Simulation summary

formula & space group & method & result \\
\hline
Sn3Au8La3 & Immm & DFT (r2SCAN) & electrons per atom (filled shells, Sn 5s) 1.5; band centre from the Fermi level (filled shells, Sn 5s) -7.31 eV; electrons per atom (filled shells, Sn 5p) 2.8; band centre from the Fermi level (filled shells, Sn 5p) -3.34 eV \\
C2H6CsF2Ga & C2/c & r²SCAN+rVV10 & electrons per atom (filled shells, Cs 5p) 6.0; band centre from the valence band top (filled shells, Cs 5p) -6.17 eV; electrons per atom (filled shells, Ga 4s) 0.7; band centre from the valence band top (filled shells, Ga 4s) -4.56 eV; electrons per atom (filled shells, Ga 4p) 1.0; band centre from the valence band top (filled shells, Ga 4p) -3.32 eV \\
tetragonal bismuth cobaltite & - & r²SCAN+U & electrons per atom (filled shells, O 2p) 5.0; band centre from the valence band top (filled shells, O 2p) -2.71 eV \\
BiZn3Sr3 & P6_3/m & DFT (r2SCAN) & electrons per atom (filled shells, Zn 3d) 10; band centre from the Fermi level (filled shells, Zn 3d) -7.47 eV; electrons per atom (filled shells, Bi 6s) 1.9; band centre from the Fermi level (filled shells, Bi 6s) -10.48 eV; electrons per atom (filled shells, Bi 6p) 4.9; band centre from the Fermi level (filled shells, Bi 6p) -1.90 eV \\
Ni4FeHf & F-43m & DFT (r2SCAN) & electrons per atom (filled shells, Hf 5d) 3.3; band centre from the Fermi level (filled shells, Hf 5d) -2.99 eV; electrons per atom (filled shells, Fe 3d) 6.5; band centre from the Fermi level (filled shells, Fe 3d) -3.56 eV; electrons per atom (filled shells, Ni 3d) 8.8; band centre from the Fermi level (filled shells, Ni 3d) -2.33 eV \\
Y3Ru2Zn9 & Immm & DFT (r2SCAN) & electrons per atom (filled shells, Y 4d) 2.6; band centre from the Fermi level (filled shells, Y 4d) -2.23 eV; electrons per atom (filled shells, Ru 4d) 7.9; band centre from the Fermi level (filled shells, Ru 4d) -1.85 eV; electrons per atom (filled shells, Zn 3d) 9.9; band centre from the Fermi level (filled shells, Zn 3d) -7.38 eV \\
AgLuS2 & I4_1/amd & DFT (r2SCAN) & electrons per atom (filled shells, Ag 4d) 9.9; band centre from the valence band top (filled shells, Ag 4d) -3.85 eV; electrons per atom (filled shells, Lu 5d) 1.9; electrons per atom (filled shells, Lu 4f) 14; band centre from the valence band top (filled shells, Lu 4f) -5.40 eV; electrons per atom (filled shells, S 3p) 4.8 \\
Co4Cu4Sr5Ba3O24 & Cm & r²SCAN+U & electrons per atom (filled shells, Ba 5p) 5.9; band centre from the Fermi level (filled shells, Ba 5p) -9.90 eV; electrons per atom (filled shells, Cu 3d) 8.9; band centre from the Fermi level (filled shells, Cu 3d) -3.38 eV; electrons per atom (filled shells, Co 3d) 6.8; band centre from the Fermi level (filled shells, Co 3d) -4.77 eV \\
Sn2Ga2MgBa & P-3m1 & DFT (r2SCAN) & electrons per atom (filled shells, Ba 5p) 6.0; band centre from the Fermi level (filled shells, Ba 5p) -14.22 eV; electrons per atom (filled shells, Ga 4s) 1.4; band centre from the Fermi level (filled shells, Ga 4s) -6.04 eV; electrons per atom (filled shells, Ga 4p) 2.3; band centre from the Fermi level (filled shells, Ga 4p) -3.66 eV \\
Y7Fe2Se2 & Imm2 & DFT (r2SCAN) & electrons per atom (filled shells, Y 4d) 2.1; band centre from the Fermi level (filled shells, Y 4d) -1.52 eV; electrons per atom (filled shells, Fe 3d) 6.8; band centre from the Fermi level (filled shells, Fe 3d) -2.12 eV; electrons per atom (filled shells, Se 4p) 4.7; band centre from the Fermi level (filled shells, Se 4p) -4.52 eV \\
Ga2ZnTa & I-4m2 & DFT (r2SCAN) & electrons per atom (filled shells, Ta 5d) 4.4; band centre from the Fermi level (filled shells, Ta 5d) -2.19 eV; electrons per atom (filled shells, Zn 3d) 9.9; band centre from the Fermi level (filled shells, Zn 3d) -7.35 eV; electrons per atom (filled shells, Ga 4s) 1.2; band centre from the Fermi level (filled shells, Ga 4s) -6.58 eV \\
Sn3Pt4Ca2 & Cmce & DFT (r2SCAN) & electrons per atom (filled shells, Pt 5d) 9.2; band centre from the Fermi level (filled shells, Pt 5d) -3.48 eV; electrons per atom (filled shells, Sn 5s) 1.5; band centre from the Fermi level (filled shells, Sn 5s) -8.08 eV; electrons per atom (filled shells, Sn 5p) 2.9; band centre from the Fermi level (filled shells, Sn 5p) -3.76 eV \\
Pt4PdBa2As3 & P-4m2 & DFT (r2SCAN) & electrons per atom (filled shells, As 4s) 1.7; band centre from the Fermi level (filled shells, As 4s) -11.56 eV; electrons per atom (filled shells, As 4p) 3.7; band centre from the Fermi level (filled shells, As 4p) -4.07 eV \\
ZrTiCo2Sb2 & Pm & DFT (r2SCAN) & electrons per atom (filled shells, Sb 5s) 1.5; band centre from the valence band top (filled shells, Sb 5s) -9.88 eV; electrons per atom (filled shells, Sb 5p) 3.7; band centre from the valence band top (filled shells, Sb 5p) -3.37 eV \\
Al2Pt5Ge & Pbam & DFT (r2SCAN) & electrons per atom (filled shells, Ge 4p) 2.8; band centre from the Fermi level (filled shells, Ge 4p) -5.63 eV \\
ScMgIrSn & F-43m & DFT (r2SCAN) & electrons per atom (filled shells, Sn 5p) 3.5; band centre from the valence band top (filled shells, Sn 5p) -3.67 eV \\
α-thulium disilicate & - & DFT (r2SCAN) & electrons per atom (filled shells, Tm 5d) 1.1; band centre from the valence band top (filled shells, Tm 5d) -3.30 eV; electrons per atom (filled shells, Si 3p) 0.9; band centre from the valence band top (filled shells, Si 3p) -4.41 eV; electrons per atom (filled shells, O 2p) 5.1; band centre from the valence band top (filled shells, O 2p) -2.76 eV \\
La2Zn4Ga3Ge & P-4m2 & DFT (r2SCAN) & electrons per atom (filled shells, La 5d) 2.4; band centre from the Fermi level (filled shells, La 5d) -2.45 eV; electrons per atom (filled shells, La 4f) 0.2; band centre from the Fermi level (filled shells, La 4f) -1.58 eV; electrons per atom (filled shells, Zn 3d) 9.9; band centre from the Fermi level (filled shells, Zn 3d) -7.63 eV \\
Au2Ba6HI3 & C2/m & r²SCAN+rVV10 & electrons per atom (filled shells, Ba 5p) 6.0; band centre from the Fermi level (filled shells, Ba 5p) -14.69 eV; electrons per atom (filled shells, Au 5d) 9.8; band centre from the Fermi level (filled shells, Au 5d) -4.90 eV; electrons per atom (filled shells, H 1s) 1.6; band centre from the Fermi level (filled shells, H 1s) -4.08 eV \\
SnPdNiLaSb & P4/nmm & DFT (r2SCAN) & electrons per atom (filled shells, Pd 4d) 9.3; band centre from the Fermi level (filled shells, Pd 4d) -3.54 eV; electrons per atom (filled shells, Sn 5s) 1.4; band centre from the Fermi level (filled shells, Sn 5s) -7.71 eV; electrons per atom (filled shells, Sn 5p) 2.7; band centre from the Fermi level (filled shells, Sn 5p) -3.23 eV \\
C20H26Cl6N6O4Pu & P-1 & r²SCAN+rVV10 & electrons per atom (filled shells, Cl 3p) 5.5; band centre from the valence band top (filled shells, Cl 3p) -2.19 eV \\
In2Mn3Br8 & C2/m & r²SCAN+U+rVV10 & electrons per atom (filled shells, Mn 3d) 5.2; band centre from the valence band top (filled shells, Mn 3d) -3.83 eV; electrons per atom (filled shells, In 5s) 2.0; band centre from the valence band top (filled shells, In 5s) -2.34 eV; electrons per atom (filled shells, In 5p) 0.8; electrons per atom (filled shells, Br 4p) 5.5 \\
C12H12N2O2 & P2_1/c & r²SCAN+rVV10 & electrons per atom (filled shells, C 2p) 2.8; band centre from the valence band top (filled shells, C 2p) -4.69 eV; electrons per atom (filled shells, H 1s) 0.7; band centre from the valence band top (filled shells, H 1s) -5.56 eV; electrons per atom (filled shells, O 2p) 4.8; band centre from the valence band top (filled shells, O 2p) -3.03 eV \\
TiFeLaBaO6 & F-43m & r²SCAN+U & electrons per atom (filled shells, Ba 5p) 5.9; band centre from the valence band top (filled shells, Ba 5p) -10.14 eV; electrons per atom (filled shells, La 5d) 1.1; band centre from the valence band top (filled shells, La 5d) -2.79 eV; electrons per atom (filled shells, La 4f) 0.2; band centre from the valence band top (filled shells, La 4f) -1.84 eV \\
GaNi2LaGe & P4/nmm & DFT (r2SCAN) & electrons per atom (filled shells, Ga 4s) 1.2; band centre from the Fermi level (filled shells, Ga 4s) -6.39 eV; electrons per atom (filled shells, Ga 4p) 2.3; band centre from the Fermi level (filled shells, Ga 4p) -2.93 eV; electrons per atom (filled shells, Ge 4s) 1.4; band centre from the Fermi level (filled shells, Ge 4s) -8.97 eV \\
NbInCoS3 & P2_1/m & DFT (r2SCAN) & electrons per atom (filled shells, Co 3d) 7.7; band centre from the Fermi level (filled shells, Co 3d) -2.43 eV; electrons per atom (filled shells, In 5s) 1.7; band centre from the Fermi level (filled shells, In 5s) -3.80 eV; electrons per atom (filled shells, In 5p) 1.0; electrons per atom (filled shells, Nb 4d) 4.0 \\
CoAgK2F6 & P-1 & r²SCAN+U & electrons per atom (filled shells, F 2p) 5.7; band centre from the valence band top (filled shells, F 2p) -3.88 eV \\
PdAsSe & P2_1/c & DFT (r2SCAN) & electrons per atom (filled shells, Pd 4d) 9.0; band centre from the Fermi level (filled shells, Pd 4d) -3.83 eV; electrons per atom (filled shells, As 4s) 1.8; band centre from the Fermi level (filled shells, As 4s) -11.14 eV; electrons per atom (filled shells, As 4p) 3.2; band centre from the Fermi level (filled shells, As 4p) -4.05 eV \\
C6H7N3OS & P-1 & r²SCAN+rVV10 & electrons per atom (filled shells, N 2p) 3.6; band centre from the valence band top (filled shells, N 2p) -5.87 eV; electrons per atom (filled shells, S 3p) 4.4; band centre from the valence band top (filled shells, S 3p) -1.40 eV \\
Ir2Rh5Mn & I4/mmm & DFT (r2SCAN) & electrons per atom (filled shells, Mn 3d) 5.5; band centre from the Fermi level (filled shells, Mn 3d) -2.91 eV; electrons per atom (filled shells, Rh 4d) 8.2; band centre from the Fermi level (filled shells, Rh 4d) -3.04 eV; electrons per atom (filled shells, Ir 5d) 7.8; band centre from the Fermi level (filled shells, Ir 5d) -3.84 eV \\
RhIrZn2 & Fm-3m & DFT (r2SCAN) & electrons per atom (filled shells, Rh 4d) 8.7; band centre from the Fermi level (filled shells, Rh 4d) -1.98 eV; electrons per atom (filled shells, Ir 5d) 8.5; band centre from the Fermi level (filled shells, Ir 5d) -2.12 eV; electrons per atom (filled shells, Zn 3d) 10; band centre from the Fermi level (filled shells, Zn 3d) -6.70 eV \\
NaHoGeO4 & Pnma & DFT (r2SCAN) & electrons per atom (filled shells, O 2p) 5.0; band centre from the valence band top (filled shells, O 2p) -1.63 eV \\